formula & functional & result \\
\hline
Pm-3m ScAl3(100) on Fm-3m Cu(100), fit 3 & r2SCAN+rVV10 & work of separation 3.16 J/m²; shortest distance across 2.33 Å; contact potential -0.142 eV \\
P63/mmc Mo2GaC(0001) on Fm-3m Cu(111) & r2SCAN+rVV10 & work of separation 4.36 J/m²; shortest distance across 2.47 Å; contact potential -0.163 eV \\
hexagonal zirconium diboride (11-20)/tetragonal Ti5Te4(110) stack & r2SCAN+rVV10 & work of separation 1.95 J/m²; shortest distance across 2.29 Å; contact potential 0.34 eV \\
tetragonal InGaP2(112) [zincblende (110)]/monoclinic xenon tetrafluoride (10-2) stack & r2SCAN+rVV10 & work of separation 2.42 J/m²; shortest distance across 1.59 Å; interface dipole -3.04 eV \\